Simulation summary

Calculations on BaAuSF in Cmme with DFT (r2SCAN) yield a largest phonon frequency in the Brillouin zone of 331 cm^-1, a maximum ωLO(Γ) of 331 cm^-1, an average phonon frequency of 157 cm^-1, a first-moment Debye temperature of 301 K, a largest frequency gap in the phonon band structure of 0 cm^-1 and a zero-point energy of 29.2 meV/atom.
With r²SCAN+rVV10 with HSE06 band edges, we obtain for a tetragonal MgH2(100)/cubic BaSnO3(100) junction a valence band discontinuity ΔEv (positive if higher in MgH2) of 0.582 eV and a conduction band discontinuity ΔEc (positive if higher in MgH2) of 2.88 eV.
Calculations on Mg on Ti's site next to Mg on Ti's site in rutile TiO2 in P42/mnm with DFT (r2SCAN) (remark: sensitive to the host's soft mode; Mg_Ti–Mg_Ti(-4) may not be converged) yield a metastable transition level (4-/3-) above Ev of -0.28 eV.
Calculations on 1L-MoTeSe/1L-ZrS2 with r²SCAN+rVV10 with HSE06 band edges (remark: this method failed a lab check: barrier for holes) yield a valence band discontinuity ΔEv (positive if higher in ZrS2) of -1.14 eV.
With r²SCAN+U+rVV10, we obtain for Ni3Mo4O15 in P-1 a density of 5.16 g/cc and an energy relative to competing phases of 36 meV/atom.
With r²SCAN+D3(BJ), we obtain for Na2TiO3 in C2/c a formation energy from the elements of -2.70 eV atom⁻¹. Experiment gives Na2TiO3 (phase not stated) a formation enthalpy of -380 kcal/mol (298 K).
Calculations on Cd2Ge2As3P in C2 with HSE06 + spin-orbit coupling yield an intrinsic Seebeck coefficient along the direction of highest electrical conductivity at 600 K of -420 μV K⁻¹, an intrinsic Seebeck coefficient along the direction of highest electrical conductivity at 900 K of -310 μV K⁻¹, a S (undoped, second-best conducting axis, 600 K) of -504 μV K⁻¹, a S (undoped, second-best conducting axis, 900 K) of -327 μV K⁻¹, a Seebeck coeff. (intrinsic, 3rd most conductive direction, 600 K) of -498 μV K⁻¹ and a Seebeck coeff. (intrinsic, 3rd most conductive direction, 900 K) of -327 μV K⁻¹.
Calculations on SrDy2S4 in Pnma with DFT (r2SCAN) (remark: 4f levels left out) yield an energy above the convex hull of 0.0 meV/atom and a density of 5.23 g/cc. In the lab, it shows a density of 5.29 g/cm³ (CaFe2O4 type, X-ray density).
Calculations on SrRuCdH6 in R3m with PET-OMat-S+D3(BJ) (machine-learned potential) yield a frequency of the lowest Γ-point optical mode (negative values denote imaginary frequencies) of 125.6 cm^-1.
Calculations on C16H12N2O3 in P-1 with r²SCAN+rVV10 shifted to the HSE06 gap yield a n(0) of 1.89, an electronic contribution to the dielectric constant of 3.56, an index of refraction n for 589 nm light of 1.99, a zero-frequency electronic birefringence Δn(0) of 0.497, a birefringence at 589 nm of 0.605 and an Abbe value of 9.9.
Calculations on SnV(PO4)2 in P2_1/m with r²SCAN+U yield a Weiss temperature θW of -12 K.
With r²SCAN-L, we obtain for PbCl2-type ThS2 a theoretical VBM–CBM gap of 1.32 eV.